DFT results

Formula, Symmetry, Theory, Result
strontium lead oxide SrPb₃O₄, Pm3̄m, WC, unit-cell volume 139.5 Å³; number of formula units Z 1; volume per atom 17.43 Å³
LaAgHgGa₂ intermetallic, F222, MACE-MPA-0 (machine-learned potential), unit-cell volume 446.0 Å³; number of atoms in the cell 20
MnCo3Ga2, P4/nmm, r2SCAN meta-GGA, unit-cell volume 139.1 Å³; number of atoms in the cell 12
Pd3Ni3AgAu2In6, R3, r2SCAN meta-GGA, unit-cell volume (hexagonal axes) 810.3 Å³; number of formula units Z 3
lithium nickel copper silicide Li₅NiCuSi₂, P3m1, r2SCAN meta-GGA, unit-cell volume 117.3 Å³; number of atoms in the cell 9; volume per atom 13.03 Å³
C16H20MnN10O4S2, P-1, r²SCAN+rVV10, unit-cell volume 534.2 Å³; number of atoms in the cell 53; volume per atom 10.08 Å³
Mg₅Se₄I₂, P3̄m1, r²SCAN+rVV10, unit-cell volume 261.5 Å³; number of formula units Z 1
hafnium selenide HfSe₃, P2₁/m, r²SCAN+rVV10, unit-cell volume (8 atoms) 188.9 Å³
Al₄GeSiTe₂, I4̄2m, r²SCAN+rVV10, unit-cell volume 421.3 Å³; number of formula units Z 2; volume per atom 26.33 Å³
niobium telluride NbTe, P6₃/mmc, r²SCAN+rVV10, unit-cell volume 86.55 Å³; number of atoms in the cell 4
RbUO3, Pm-3m, TM, unit-cell volume 80.89 Å³; number of formula units Z 1
Ti2NbPt, Ama2, MACE-MPA-0 (machine-learned potential), unit-cell volume 263.8 Å³; number of atoms in the cell 16
Fe3CoPt2, P4/mmm, DFT (PBE), unit-cell volume 78.96 Å³; number of formula units Z 1
Ti2Rh3Pd3, Pmmm, r2SCAN meta-GGA, unit-cell volume (8 atoms) 114.6 Å³; volume per atom 14.32 Å³
CoAuIn3, P3m1, MACE-MPA-0 (machine-learned potential), unit-cell volume 100.5 Å³; number of atoms in the cell 5; volume per atom 20.10 Å³
strontium iridium oxide Sr₄IrO₆, R3̄c, r2SCAN meta-GGA, "unit-cell volume (hexagonal axes, Z = 6) 977.5 Å³"